Simulation summary

Within HSE06 hybrid DFT, tetragonal strontium dichloride (SrCl₂) [P4₂/mnm, no. 136] is found to have a unit-cell volume (Z = 2) of 203.2 Å³ and a volume per atom of 33.87 Å³.
Within TPSS, cubic Ba₂TiTaO₆ [Fm3̄m, no. 225] is found to have a unit-cell volume (Z = 4) of 535.5 Å³ and a volume per atom of 13.39 Å³.
tetragonal K₄Mg₃H₁₀ [I4/mmm, no. 139] was studied in r2SCAN meta-GGA, where its unit-cell volume equals 471.6 Å³ and its number of formula units Z equals 2.
NiCu3 [Cmmm] was studied in EAM (force field), where its unit-cell volume equals 92.84 Å³ and its number of formula units Z equals 2.
Within r2SCAN meta-GGA, AgI [P42/mmc] is found to have a unit-cell volume (Z = 2) of 145.0 Å³.
Pd4Al3 [Immm] was studied in TM, where its unit-cell volume (14 atoms) equals 202.0 Å³.
Within PET-MAD-S 1.6 (machine-learned potential), orthorhombic InAlSb₂ [Ima2, no. 46] is found to have a unit-cell volume of 1028 Å³, a number of atoms in the cell of 32 and a volume per atom of 32.13 Å³.
trigonal CrTiNbN₃ [P3m1, no. 156] was studied in PET-OMat-S (machine-learned potential), where its unit-cell volume equals 58.68 Å³ and its number of atoms in the cell equals 6.